Simulation summary

[an optimally tuned hybrid (PBE-based)] wurtzite-stannite copper zinc germanium sulfide (Pmn21, No. 31): tuned short-range Hartree–Fock exchange fraction = 24.3 %, WF spread Ω for the orbital used to tune the hybrid = 4.06 Å²
[an optimally tuned hybrid (PBE-based)] AlLiSb2Se2Sr3 (P21/c, No. 14): tuned short-range Hartree–Fock exchange fraction = 31.0 %, WF spread Ω for the orbital used to tune the hybrid = 3.85 Å²
[an optimally tuned hybrid (PBE-based)] PbFCl-type lanthanum fluorosulfide: tuned short-range Hartree–Fock exchange fraction = 28.5 %, WF spread Ω for the orbital used to tune the hybrid = 3.26 Å²